Calculated properties

| compound | space group | system | theory | remark | result |
|---|---|---|---|---|---|
| γ-MnS | - | (112̄0) face, MnS-terminated, with MnS beneath | r²SCAN | - | Δz of surface Mn (positive away from the slab center) -0.47 angstrom; Δz of surface S (positive away from the slab center) 0.11 angstrom |
| HfNi₄P₂ | P4₂/mnm | (100) face, terminated by half a layer of Hf, with Ni beneath | r²SCAN | - | Δz of surface Hf (positive away from the slab center) -0.38 angstrom |
| Ta₂O₅ | Pbam | (100) face, O-terminated, with Ta beneath | r²SCAN | - | Δz of surface O (positive away from the slab center) -0.98 angstrom |
| Fe3GaGe2 | P6/mmm | (0001) surface, ending in half a plane of Ge over Fe3Ga | r²SCAN | - | Δz of surface Ge (positive away from the slab center) -0.01 angstrom |
| simple cubic Bi | - | (111) face, terminated by half a layer of Bi, with Bi beneath | r²SCAN+rVV10 | - | Δz of surface Bi (positive away from the slab center) -0.10 angstrom |
| SrMg₉Ga₃ | C2/m | (001) face, terminated by half a layer of MgGa, with 2 Mg beneath | r²SCAN | - | Δz of surface Mg (positive away from the slab center) 0.14 angstrom; Δz of surface Ga (positive away from the slab center) -0.29 angstrom |
| Ba2CoRuO6 | C2/m | (110) surface, ending in half a plane of Co over Ba | r²SCAN+U | - | Δz of surface Co (positive away from the slab center) -0.59 angstrom |
| CaCuP | P6₃/mmc | (101̄1) face, terminated by half a layer of Ca, with Cu beneath | r²SCAN | - | Δz of surface Ca (positive away from the slab center) -0.35 angstrom |
| BaSnS₂ | P2₁/c | (001) face, S-terminated, with Sn beneath | r²SCAN+rVV10 | - | Δz of surface S (positive away from the slab center) -0.35 angstrom |
| TiPd₃Al | Cmcm | (010) face, terminated by 2 Pd, with TiAl beneath | r²SCAN | - | Δz of surface Pd (positive away from the slab center) 0.05 angstrom |
| CdGa₄P₄S | R3m | (112̄0) face, CdGa₄P₄S-terminated, with CdGa₄P₄S beneath | r²SCAN | - | Δz of surface P (positive away from the slab center) 0.16 angstrom; Δz of surface Ga (positive away from the slab center) -0.46 angstrom; Δz of surface S (positive away from the slab center) 0.39 angstrom; Δz of surface Cd (positive away from the slab center) -0.16 angstrom |
| KInTe₂ | I4/mcm | (211) face, KIn-terminated, with Te beneath | r²SCAN+rVV10 | - | Δz of surface K (positive away from the slab center) -0.03 angstrom; Δz of surface In (positive away from the slab center) -0.70 angstrom |
| chalcopyrite BeSnAs₂ | - | (101) face, terminated by half a layer of As, with Sn beneath | r²SCAN | - | Δz of surface As (positive away from the slab center) -0.30 angstrom |
| NaCl-type YBi | - | (111) face, terminated by half a layer of Bi, with Y beneath | r²SCAN+rVV10 | - | Δz of surface Bi (positive away from the slab center) 0.05 angstrom |
| Sr₂InAlS₅ | Cmc2₁ | (010) face, terminated by half a layer of S, with S beneath | r²SCAN | - | Δz of surface S (positive away from the slab center) -0.06 angstrom |
| SrCaCrF7 | Pnma | (100) surface, ending in F over CaF4 | r²SCAN+U | - | Δz of surface F (positive away from the slab center) 0.07 angstrom |
| RbBaTaS₄ | Pnma | (101) face, terminated by 2 S, with Rb beneath | r²SCAN+rVV10 | - | Δz of surface S (positive away from the slab center) -0.04 angstrom |
| AuCu3-type YSn3 | Pm-3m | (110) surface, ending in half a plane of Sn over YSn | r²SCAN | - | Δz of surface Sn (positive away from the slab center) -0.05 angstrom |
| TiNi₂Cu | Pmmn | (100) face, TiNi₂Cu-terminated, with TiNi₂Cu beneath | r²SCAN | - | Δz of surface Ti (positive away from the slab center) -0.09 angstrom; Δz of surface Ni (positive away from the slab center) -0.07 angstrom; Δz of surface Cu (positive away from the slab center) 0.03 angstrom |
| Pd₃Ge | Cmcm | (001) face, Pd-terminated, with PdGe beneath | r²SCAN | - | Δz of surface Pd (positive away from the slab center) -0.18 angstrom |
| L12 VCo₃ | - | (110) face, terminated by half a layer of Co, with VCo beneath | r²SCAN | - | Δz of surface Co (positive away from the slab center) -0.11 angstrom |
| V₆GeSb | Pm3̄ | (110) face, terminated by half a layer of GeSb, with 2 V beneath | r²SCAN | - | Δz of surface Sb (positive away from the slab center) 0.09 angstrom; Δz of surface Ge (positive away from the slab center) -0.19 angstrom |
| Ag₃PO₄ | C2/c | (111̄) face, terminated by half a layer of Ag, with O beneath | r²SCAN | - | Δz of surface Ag (positive away from the slab center) -0.11 angstrom |
| Al2TeS2 | I41md | (100) surface, ending in Al over S and Al2Te2S2 | r²SCAN+rVV10 | - | Δz of surface Al (positive away from the slab center) -1.12 angstrom |
| Tm2Mo2C3 | C2/m | (001) surface, ending in Tm over C | r²SCAN | - | Δz of surface Tm (positive away from the slab center) -0.12 angstrom |
| TeSe₂ | R3̄m | (011̄8) face, Se-terminated, with Te beneath | r²SCAN+rVV10 | - | Δz of surface Se (positive away from the slab center) -0.02 angstrom |
| Zr₆ON₂ | Pnnm | (010) face, terminated by 3 Zr, with ON₂ beneath | r²SCAN | - | Δz of surface Zr (positive away from the slab center) -0.23 angstrom |
| BPS₄ | I222 | (010) face, terminated by 2 S, with BP beneath | r²SCAN+rVV10 | - | Δz of surface S (positive away from the slab center) 0.10 angstrom |
| YPd2Ge2 | I4/mmm | (103) surface, ending in Pd over Ge | r²SCAN | - | Δz of surface Pd (positive away from the slab center) -0.41 angstrom |
| Cs3(B12H12)Br | R-3m | (10-11) surface, ending in half a plane of Cs2Br over H | r²SCAN | - | Δz of surface Cs (positive away from the slab center) -0.35 angstrom; Δz of surface Br (positive away from the slab center) 0.25 angstrom |
| orthorhombic inverse perovskite Ca₃GeO | Pnma | (100) face, Ca-terminated, with CaGeO beneath | r²SCAN | The ionisation energy lies outside the usual range, so it may be wrong | Δz of surface Ca (positive away from the slab center) -0.34 angstrom |
| Ni₇PdSi₈ | P1̄ | (001) face, Ni₃PdSi₄-terminated, with Ni₄Si₄ beneath | r²SCAN | - | Δz of surface Ni (positive away from the slab center) -0.25 angstrom; Δz of surface Pd (positive away from the slab center) 0.02 angstrom |